1. AlB₆N₆P (Fmm2, #42): PBE+D3(BJ) volume of the conventional unit cell 594.8 Å³, number of atoms in the cell 56
2. Cd₃Zn₃S₂Te₄ (Cm, #8): r2SCAN+D3(BJ)-ATM unit cell volume 674.0 Å³, number of atoms in the cell 24, volume per atom 28.08 Å³
3. lead zirconium titanium oxide (Pb₂ZrTiO₆) (R3, #146): r2SCAN+rVV10 volume of the unit cell (hexagonal axes, 30 atoms) 398.7 Å³, volume per atom 13.29 Å³
4. magnesium cobalt tin sulfide (MgCoSnS₃) (Pnma, #62): DFT (r2SCAN) unit cell volume 534.0 Å³, number of formula units Z 4
5. lanthanum ruthenium rhodium germanide (La₂RuRhGe₂) (P4̄m2, #115): DFT (r2SCAN) unit-cell volume 132.3 Å³, number of formula units Z 1
6. TbCoB (P4/nmm): DFT (r2SCAN) unit-cell volume (Z = 2) 94.98 Å³
7. alpha-SrCN₂ (Pnma, #62): DFT (r2SCAN) volume of the unit cell (16 atoms) 266.7 Å³
8. Se (P3₁21, #152): r2SCAN+rVV10 unit cell volume (3 atoms) 80.55 Å³
9. copper sulfide (Cu₄S₃) (I4₁/amd, #141): DFT (r2SCAN) conventional cell volume (Z = 4) 534.3 Å³, volume per atom 19.08 Å³
10. Cs2Hg3Sn2 (I213): DFT (r2SCAN) unit cell volume 1202 Å³, number of formula units Z 4, volume per atom 42.93 Å³
11. hexagonal VSi₂: optB86b-vdW unit cell volume 114.3 Å³, number of atoms in the cell 9
12. titanium gallium carbide (Ti₃GaC) (Pm3̄m, #221): PET-OMat-S (machine-learned potential) conventional cell volume 72.13 Å³, number of atoms in the cell 5, volume per atom 14.43 Å³